Simulation summary

calcium tin oxide Ca9Sn3O2 (#164) | DFT-r2SCAN | Bader volume averaged over Ca sites 15.4 Å^3 | Bader volume averaged over Sn sites 55.3 Å^3 | Bader volume averaged over O sites 16.2 Å^3
SrCa(CO3)2 (#15) | r²SCAN shifted to the HSE06 gap | refractive index in the long-wavelength limit 1.63 | ion-clamped dielectric constant 2.66 | optical constant n at 589 nm 1.65 | birefringence Δn at long wavelengths 0.163 | optical birefringence at 589 nm 0.170 | Abbe number V_d 67
vanadium cobalt phosphide VCoP2 (#26) | DFT-r2SCAN | plasma frequency 1.62 eV | rms electron group velocity at E_F 2.09 ×10⁵ m/s | minimum unscreened plasma frequency 1.40 eV | maximum plasma frequency 1.97 eV
ScZr11N16 (Cm) | DFT-r2SCAN | calculated density 5.57 g/cm3 | E_compound − E_competing phases 76 meV/atom | crystal binding energy relative to isolated atoms 6.85 eV/atom | DOS at the Fermi level 0.29 per eV per atom
Cu-Au-Zn compound CuAu2Zn (#123) | DFT-r2SCAN | calculated energy band gap 0.00 eV
K2Ge(IO3)6 (#148) | DFT-r2SCAN (remark: without LO-TO splitting) | highest phonon wavenumber at q = 0 (without LO–TO splitting) 818 cm⁻¹
strontium gold indium germanide Sr3AuIn3Ge2 (#189) | DFT-r2SCAN | real permittivity ε′ at 633 nm -3.3 | imaginary permittivity ε″ at 633 nm 32
Mn-Pt-Ga compound MnPt6Ga (#123) | DFT-r2SCAN (remark: metallic, and in good metals electrons carry most of the heat) | Pugh's ductility index (B/G) 3.10 | compressional wave velocity 4.29 km/s | transverse sound velocity 2.04 km/s | mean sound velocity v_m 2.29 km/s | θ_D 277 K | minimum lattice thermal conductivity 0.77 W/(m K)
Zn2TeSe (#115), N at the Se position, under the most favorable growth conditions for the defect | r²SCAN+rVV10 with HSE06 band edges | E_form at the VBM (q = 0) 2.53 eV | E_form at the VBM (q = -1) 2.60 eV
KTlCu2Br2Cl2 (#5) | DFT (LDA) | ΔE_f -0.98 eV/atom
(O2)PtF6 (#148) | DFT-HSE06 | max abs(m) in Pt atomic spheres 0.60 μB | max abs(m) in O atomic spheres 0.43 μB | max abs(m) in F atomic spheres 0.12 μB
glaserite-type K3Na(SeO4)2 | DFT-HSE06 | calculated minimum vertical gap between the valence and conduction bands 5.96 eV | calculated E_g^SOC 5.96 eV
Cr-Sn compound CrSn2 (#70) | DFT-r2SCAN | Cr 3d projected DOS at the Fermi level (states/eV per Cr atom) 0.61 | Sn 5s projected DOS at the Fermi level (states/eV per Sn atom) 0.077 | Sn 5p projected DOS at the Fermi level (states/eV per Sn atom) 0.36
SrZnSbF (P4/nmm) | DFT-r2SCAN | Δa/a (%) per 1% ΔV/V 0.25 | percentage lattice strain Δc/c at 1% volume dilatation 0.50
Cu2ZrTe2S (#12), at 300 kelvin | DFT-r2SCAN | median phonon mean free path for heat conduction 61 nm | median speed of heat-carrying phonons 1.9 km/s | median τ_ph (heat carriers) 31 ps
Bi2S6O21 (P-1) | DFT-r2SCAN | elastic stiffness constant C24 -5.0 GPa | elastic stiffness constant C25 -5.3 GPa | elastic stiffness constant C26 3.8 GPa | elastic stiffness constant C34 -3.2 GPa | elastic stiffness constant C35 -5.6 GPa | elastic stiffness constant C36 -5.0 GPa
Ti-Nb-Mo compound TiNbMo2 (#123) | DFT-r2SCAN | reflectivity at 450 nm 55 % | reflectivity at 550 nm 56 % | reflectivity at 633 nm 57 % | reflectivity at 650 nm 57 %
Fe-Rh compound FeRh5 (#12) | DFT-r2SCAN | Fe 3d projected DOS at the Fermi level (states/eV per Fe atom) 0.58 | Rh 4d projected DOS at the Fermi level (states/eV per Rh atom) 1.05
(KrF2)2·HF (#8) | r²SCAN+rVV10 | atomic volume 15.5 Å³/atom
C15H11BrO (P-1) | r²SCAN+rVV10 | conduction-band effective mass at 11° to the b direction 2.2 m₀ | electron effective mass m_e* at 29° to [101] 11 m₀ | electron effective mass m_e* at 18° to [11−1] 21 m₀
CoSb2-type IrN2 | DFT-r2SCAN (remark: doubtful: the differences between the cells may be largely numerical noise or rounding) | conduction-band effective mass 1.48 m₀
calcium silver fluoride Ca2AgF6 (#2) | DFT-r2SCAN | m_h at 11° to [100] 3.1 m₀ | hole mass m_h at 21 degrees from [01−1] 5.3 m₀ | m_h at 16° to the (001) plane normal 8.6 m₀
copper hafnium telluride Cu2HfTe3 (#12), (40-1) surface, terminated by Te over Cu, from the bulk band edges | DFT-HSE06 | surface ionization potential (IP) 4.83 eV
Zn3BeSe4 (I-42m), interstitial Zn | r²SCAN with HSE06 band edges | ZPL for capture of a valence-band hole (initial charge state +1) 2.01 eV | relaxation energy for hole capture in charge state +1 0.68 eV | emission peak energy for radiative hole capture in charge state +1 1.33 eV | free-to-bound emission linewidth at 300 K (hole capture in charge state +1) 0.46 eV